Simulation summary

Q: What does r²SCAN+rVV10 give for MoSeS [P-3m1] (at 300 K)?
A: The median mean free path Λ of thermal energy carriers is 130 nm, the median vg (heat carriers) is 3.2 km/s and the median lifetime of heat-carrying phonons is 31 ps.

Task: estimate the HSE result for a V_{O} center in cristobalite-like BPO4.
Answer: (2+/+) level relative to the valence band maximum 2.29 eV, (2+/+) level's depth below the conduction band minimum 7.23 eV, (+/0) level relative to the valence band maximum 2.67 eV and (+/0) level's depth below the conduction band minimum 6.85 eV

Q: What does r²SCAN+U give for CuCrRuO6 [Cc]?
A: The 2p orbital population per O atom (occupied states) is 4.8 and the occupied O 2p band center relative to the valence band maximum is -3.78 eV.

Q: What does r²SCAN+rVV10 give for monolayer phosphorene on TaN(100) (remark: the sheet didn't stay whole)?
A: The height of the monolayer above the substrate surface is 2.502 Å, the contact work function is 3.113 eV and the vacuum level shift on adding the 2D layer is 1.220 eV.

Q: What does HSE give for Cu3In2GaSe6(001) surface [C2] (outermost layer CuSe, subsurface Ga, from the bulk band edges)?
A: The valence band maximum below the vacuum level is 5.62 eV.

Q: What does DFT-LDA give for Ta2MoS5Se [Cm]?
A: The average DOS within approximately ±0.2 eV of the Fermi level is 0.616 states/eV per atom.

Q: What does r²SCAN+rVV10 give for ordered FeSe0.5S0.5 [P4mm]?
A: The E_form is -0.46 eV per atom.

Q: What does r²SCAN+rVV10 give for C12H8N4O14Pr2 [C2/c]?
A: The G is 13.6 GPa, the Young's modulus E is 34.9 GPa, the Poisson ratio is 0.29, the density is 2.54 g/cc, the bulk modulus of elasticity is 23.7 GPa and the A^U is 3.9.